{"formula": "monoclinic HfO2", "case": "Ba–Lu defect pair (BaHf–LuHf)", "xc": "DFT-HSE06", "pairing energy (EF = Ev + Eg/2, positive = bound) [eV]": -0.32, "pairing energy (n-type limit, EF = Ec, positive = bound) [eV]": -0.32}
{"formula": "Cu6SeS3", "sg": "R3", "xc": "MACE-MPA-0 (machine-learned potential)", "polycrystalline transverse sound velocity [km s⁻¹]": 1.899, "elastic Debye temperature θD [K]": 251.4}
{"formula": "CaIBr", "sg": "P21/m, no. 11", "xc": "DFT-HSE06", "calculated minimum direct band gap [eV]": 4.87, "calculated SOC-corrected band gap [eV]": 4.54, "calculated direct band gap with SOC [eV]": 4.58}
{"formula": "PtAg6Au8", "sg": "R-3", "xc": "DFT-r2SCAN", "unscreened free-electron (Drude) plasma energy [eV]": 5.52, "lowest of the three principal unscreened plasma energies [eV]": 5.23, "plasmonic quality factor −ε1/ε2 at 633 nm": 1.0, "percentage of solar radiation absorbed by an opaque slab [%]": 27, "daylight transmission at 10 nm thickness [%]": 40, "hyperbolic bandwidth [eV]": 0.00}